Simulation summary

When a nitrogen substitutional on silicon (NSi) in orthorhombic SiB3 (triboron silicide) (#74) (crystallographic site 8i, (x, y, z) = (0.23, 0.25, 0.56)) is calculated with r²SCAN with HSE06 band edges (remark: further charges may be stable), the (0/-) defect level above the top of the valence band is 1.25 eV and the (0/-) defect level below the bottom of the conduction band is 0.93 eV.
When a complex of a magnesium substitutional on hafnium and a lanthanum substitutional on hafnium (MgHf–LaHf) in o-hafnium(IV) oxide (#29) is calculated with hybrid DFT (HSE06) (remark: the host may rearrange around La_Hf–Mg_Hf(+2); the host may rearrange around La_Hf–Mg_Hf(+1)), the (2+/+) defect level above the top of the valence band is 0.36 eV and the (2+/+) defect level below the bottom of the conduction band is 5.73 eV.
We ran hybrid DFT (HSE06) on an aluminum monovacancy (VAl) in orthorhombic CaAl4S7 (#31) (4b site (0.25, 0.84, 0.73)) and found that its (3+/2+) defect level above the top of the valence band is 0.34 eV, its (3+/2+) defect level below the bottom of the conduction band is 4.18 eV, its (2+/+) defect level above the top of the valence band is 0.60 eV, its (2+/+) defect level below the bottom of the conduction band is 3.92 eV, its (+/-) defect level above the top of the valence band is 1.86 eV and its (+/-) defect level below the bottom of the conduction band is 2.66 eV.
When a silicon monovacancy (VSi) in α-trisilicon tetranitride (6c site (0.08, 0.51, 0)) is calculated with hybrid DFT (HSE06) (remark: further charges may be stable), the (3+/2+) defect level above the top of the valence band is 0.70 eV, the (3+/2+) defect level below the bottom of the conduction band is 5.43 eV, the (2+/0) defect level above the top of the valence band is 1.35 eV, the (2+/0) defect level below the bottom of the conduction band is 4.78 eV, the (0/-) defect level above the top of the valence band is 1.43 eV and the (0/-) defect level below the bottom of the conduction band is 4.71 eV.
We ran r²SCAN with HSE06 band edges on a sulfur substitutional on phosphorus (SP) in alpha-zinc diphosphide (8b site (0.01, 0.02, 0.37)) and found that its (+/0) defect level above the top of the valence band is 1.47 eV, its (+/0) defect level below the bottom of the conduction band is 0.68 eV, its (0/-) defect level above the top of the valence band is 1.68 eV and its (0/-) defect level below the bottom of the conduction band is 0.47 eV.
We ran r²SCAN+rVV10 with HSE06 band edges on a nitrogen substitutional on selenium (NSe) in tetragonal ordered Hg0.5Zn0.5Se (#122) and found that its (0/-) defect level above the top of the valence band is 0.02 eV and its (0/-) defect level below the bottom of the conduction band is 0.98 eV.
We ran r²SCAN with HSE06 band edges on hydrogen in an interstitial position (H_i) in orthorhombic PtSnTe (#29) and found that its (+/0) defect level above the top of the valence band is 0.16 eV and its (+/0) defect level below the bottom of the conduction band is 0.01 eV.
We ran r²SCAN+rVV10 with HSE06 band edges on a rhenium substitutional on tungsten (ReW) in hexagonal ordered W0.875Mo0.125Se2 (#187) (3k position, fractional coordinates 0.83, 0.17, 0.5) and found that its (+/0) defect level above the top of the valence band is 0.94 eV, its (+/0) defect level below the bottom of the conduction band is 0.54 eV, its (0/-) defect level above the top of the valence band is 1.37 eV and its (0/-) defect level below the bottom of the conduction band is 0.11 eV.
When a nitrogen substitutional on oxygen (NO) in α-Y2TiO5 (4c site (0.27, 0.25, 0.38)) is calculated with hybrid DFT (HSE06) (remark: further charges may be stable), the (0/-) defect level above the top of the valence band is 2.04 eV and the (0/-) defect level below the bottom of the conduction band is 3.15 eV.
When a fluorine substitutional on selenium (FSe) in tetragonal CuZn2AlSe4 (#121) is calculated with r²SCAN with HSE06 band edges, the (+/-) defect level above the top of the valence band is 1.64 eV and the (+/-) defect level below the bottom of the conduction band is 0.59 eV.
We ran DD-RSH-CAM on a tin self-interstitial (Sn_i) in orthorhombic In2SnO5 (#63) (remark: further charges may be stable) and found that its (4+/2+) defect level above the top of the valence band is 3.06 eV, its (4+/2+) defect level below the bottom of the conduction band is 1.19 eV, its (2+/+) defect level above the top of the valence band is 4.13 eV, its (2+/+) defect level below the bottom of the conduction band is 0.12 eV, its (+/0) defect level above the top of the valence band is 4.22 eV and its (+/0) defect level below the bottom of the conduction band is 0.03 eV.
We ran hybrid DFT (HSE06) on O on As's site in Cd2Sn2AsP3 (C2) (remark: further charges may be stable) and found that its (+/-) defect level above the top of the valence band is 0.87 eV and its (+/-) defect level below the bottom of the conduction band is 0.10 eV.
We ran hybrid DFT (HSE06) on a tellurium-on-zinc antisite defect (TeZn) in monoclinic Zn3TeSe2 (#9) (4a (0.03, 0.41, 0.02)) and found that its (-/2-) defect level above the top of the valence band is 1.93 eV and its (-/2-) defect level below the bottom of the conduction band is 0.34 eV.
When hydrogen in an interstitial position (H_i) in triclinic Ba(PF6)F (#2) is calculated with r²SCAN with HSE06 band edges, the (+/-) defect level above the top of the valence band is 5.55 eV and the (+/-) defect level below the bottom of the conduction band is 3.14 eV.
We ran r²SCAN+rVV10 with HSE06 band edges on a silicon substitutional on phosphorus (SiP) in monoclinic germanium monophosphide (#12) (crystallographic site 4i, (x, y, z) = (0.34, 0, 0.32)) and found that its (0/-) defect level above the top of the valence band is 0.04 eV and its (0/-) defect level below the bottom of the conduction band is 1.08 eV.
When a fluorine substitutional on oxygen (FO) in monoclinic Zn2Te3O8 (#15) (8f site at (0.2, 0.39, 0.19)) is calculated with hybrid DFT (HSE06), the (+/-) defect level above the top of the valence band is 3.27 eV and the (+/-) defect level below the bottom of the conduction band is 1.48 eV.